NiTiGe [Pnma, no. 62]; DFT-PBEsol; volume of the conventional unit cell: 161.9 Å³; number of atoms in the cell: 12